Calculated properties

According to r2SCAN+rVV10 with HSE06 band edges, N_O in Sr4SbAsO [I4mm] (remark: further charges may be stable) has a zero-phonon transition energy for electron capture by the q = 0 defect of 1.43 eV, a structural relaxation energy after a defect of charge 0 captures an electron of 0.29 eV, an avg. phonon energy (e⁻ capture at q = 0) of 23 meV, a lower bound on the electron–phonon coupling strength (Huang–Rhys S) for electron capture at defect charge 0 of 12.9, a classical ΔE_b for nonradiative electron capture at charge 0 of 1.12 eV and a luminescence peak if a centre of charge 0 captures an electron radiatively of 1.14 eV.

According to HSE06 + SOC, electrons in ordered CdSiAs1.5P0.5 [C2] has a Seebeck coefficient α for a doping density of 1e+18/cm³ at 600 K of -455 μV K⁻¹, a Seebeck coefficient α for a doping density of 1e+19/cm³ at 600 K of -276 μV K⁻¹, a Seebeck coefficient α for a doping density of 1e+20/cm³ at 600 K of -158 μV K⁻¹ and a Seebeck coefficient α for a doping density of 1e+21/cm³ at 600 K of -82 μV K⁻¹.

At the r2SCAN, with a whole hole level, Ba3MnO8P [R3m] (element: O, hole: whole) shows an energy of the first inflection in the oxygen K-edge XANES in the full core-hole (FCH) approximation of 529.4 eV, an O K-edge first-peak energy with a full core hole of 529.9 eV, a full-core-hole (FCH) O 1s photoabsorption cross section at the lowest-energy peak of 0.498 Mb and a position of the most intense feature in the oxygen K-edge spectrum calculated with a full 1s hole of 537.2 eV.

According to SevenNet-0 (machine-learned potential), Mo3B2 [P4/mbm] has a ΔH_f of -0.5 eV/atom.

According to r2SCAN+rVV10, HgSbP [P3m1] has a ρλ figure of merit along the worst transport axis of 19.2 ×10⁻¹⁶ Ω m².

At the DFT (r2SCAN) level, RuV15 [Pm-3m] shows a bare intraband plasma frequency ħω_p of 6.36 eV, a position of the lowest plasmon resonance of 10.52 eV, an opaque-surface solar absorptance α_sol of 37 %, a luminous transmittance T_lum for a 10 nm thin film of 18 % and a mean imaginary part of the interband dielectric function from 800 to 2500 nm of 25.

According to TM, LiLa2AuO2Se2 [P-4m2] (+1.6% biaxial strain in the (001) plane) has a V/N of 19 Å3/atom.

According to AFQMC on cohesion (with the RPA's size correction), ordered K0.5Li0.5O [Cmme] has an atomisation energy per atom calculated with AFQMC of 3.38 eV/atom and a fraction of the cohesive energy due to electron correlation of 51 %.